Calculated properties

crystal & space group & system & theory & remark & result \\
\hline
Be1 K2 Se4 V1 & Fddd & - & r²SCAN+rVV10 & - & ηQ(V) 0.14; absolute value of the nuclear quadrupole coupling constant of vanadium 4.43 MHz; highest nuclear quadrupole resonance frequency of vanadium 0.947 MHz; electric field gradient (EFG) Vzz at selenium nuclei 5.49 ×10²¹ V/m²; ηQ(Se) 0.58 \\
film of CoSi₂(110) on Lu₂O₃(110) & - & - & r²SCAN+rVV10 & - & minimum distance across the interface d_min 1.68 Å; interface dipole (ID) 2.44 eV \\
Ag1 Ga2 La5 & I4/mcm & - & DFT-r2SCAN & - & electric field gradient (EFG) Vzz at silver nuclei -4.05 ×10²¹ V/m²; ηQ(Ag) 0.00; electric field gradient (EFG) Vzz at gallium nuclei 1.49 ×10²¹ V/m²; ηQ(Ga) 0.29; absolute value of the nuclear quadrupole coupling constant of gallium 6.14 MHz; highest nuclear quadrupole resonance frequency of gallium 3.11 MHz \\
orthorhombic CsPbBr₃ & Pnma & structure relaxed with r2SCAN+rVV10 & HSE06 with spin-orbit coupling & - & calculated E_gap 1.50 eV \\
O3 Sb2 & Pccn & - & r²SCAN with HSE06 band edges & - & Fermi-level limit for hole doping measured upward from the top of the valence band 1.24 eV; EC − EF at the n-type dopability limit 0.93 eV \\
Co2 Mn1 Sn1 & Fm3̄m & nickel on the cobalt site, 1 in every 16 substituted & DFT-r2SCAN & - & substitution energy E_sub -0.53 eV \\
O1 Rh2 Sc6 & P2₁/c & - & DFT-r2SCAN & - & Bader volume averaged over Sc sites 13.2 Å3; Bader volume averaged over Rh sites 36.6 Å3; Bader volume averaged over O sites 12.5 Å3 \\
La1 N3 Ta1 & Cm & - & DFT-r2SCAN & signs depend on the cell's orientation & r11 (ionic) 7.24 pm/V; r21 (ionic) 6.18 pm/V; r31 (ionic) 5.18 pm/V; r62 (ionic) 3.84 pm/V; r53 (ionic) 1.23 pm/V; r51 (ionic) 0.12 pm/V \\